Computed values

Formula; Space group; Method; Remark; Result
intermetallic Ti2Ru4NiAl3; P4mm, #99; DFT (PBEsol); -; "unit-cell volume 133.7 Å³; number of atoms in the cell 10; volume per atom 13.37 Å³"
Zn2CdHgSe4; I-42m; DFT (PBEsol); -; "unit cell volume 405.4 Å³; number of atoms in the cell 16"
Mg2Pt4AlGa3; Fmm2; PET-MAD-S 1.6 (machine-learned potential); -; "conventional cell volume 1343 Å³; number of formula units Z 8"
nickel beryllium silicide (Ni4Be3Si); R-3m, #166; DFT (r2SCAN); -; "volume of the conventional unit cell (hexagonal axes) 223.7 Å³; number of atoms in the cell 24"
gamma2-Cr5Al8; -; DFT (r2SCAN); -; "unit cell volume (hexagonal axes) 1163 Å³; number of atoms in the cell 78"
Na2MgGeS4; I-42m, #121; PBEsol+D3; -; "unit cell volume 314.2 Å³; number of formula units Z 2"
Y2AlSi2; Immm; DFT-LDA; -; cell volume (10 atoms) 193.1 Å³
Ga3N2As; P3m1, #156; PET-OMAD-S (machine-learned potential); -; unit-cell volume (Z = 1) 87.59 Å³
CrBrI2; Cmcm; r2SCAN+rVV10; not the ground state; unit-cell volume (16 atoms) 530.0 Å³
La4Cu2O; I4/mmm; optB86b-vdW+U; -; unit cell volume (14 atoms) 352.0 Å³
RhCo2; Fd-3m; MACE-MPA-0 (machine-learned potential); -; volume of the unit cell (24 atoms) 293.4 Å³
rubidium barium lead telluride (Rb2BaPb2Te4); C2/m, #12; PET-OMat-S (machine-learned potential); -; "cell volume 789.6 Å³; number of formula units Z 2"
intermetallic AlTa4W5; P4/mmm, #123; PET-OMAD-S (machine-learned potential); -; "cell volume V 162.6 Å³; number of atoms in the cell 10"
sodium cadmium chloride (Na2CdCl4); Cmmm, #65; WC; -; "cell volume 351.9 Å³; number of formula units Z 2"
iron zinc gallium nitride (Fe4ZnGaN2); P-6m2, #187; hybrid DFT (HSE06); doubtful: the cell isn't fully relaxed; "unit cell volume 90.40 Å³; number of atoms in the cell 8"
FeNiB2; P2/c; MACE-MPA-0 (machine-learned potential); -; "volume of the unit cell 125.4 Å³; number of atoms in the cell 16; volume per atom 7.837 Å³"
rubidium indium neptunium iodide (RbIn2NpI6); R3, #146; r2SCAN+rVV10; -; "unit-cell volume (hexagonal axes) 1408 Å³; number of formula units Z 3"
β-UCdO4; -; DFT (PBEsol); -; "conventional cell volume 169.4 Å³; number of atoms in the cell 12; volume per atom 14.12 Å³"
barium neodymium uranium oxide (Ba2NdUO6); C2/m, #12; r2SCAN+U; -; "unit-cell volume 346.4 Å³; number of formula units Z 2; volume per atom 17.32 Å³"
Ca2MgVO4; Cmmm; DFT (PBEsol); not the ground state; conventional cell volume (16 atoms) 185.6 Å³
tin carbide (SnC); Imm2, #44; DFT (r2SCAN); -; unit cell volume (Z = 6) 197.0 Å³
Rb2CaCl2I2; I4/mmm, #139; DFT (PBEsol); -; "unit cell volume (Z = 2) 518.7 Å³; volume per atom 37.05 Å³"
scandium aluminum nitride (Sc5Al2N7); C2/m, #12; SevenNet-l3i5 (machine-learned potential); -; "unit cell volume 300.0 Å³; number of atoms in the cell 28"
NaNbN2; R-3m; optB88-vdW; -; "unit-cell volume (hexagonal axes) 145.2 Å³; number of atoms in the cell 12; volume per atom 12.10 Å³"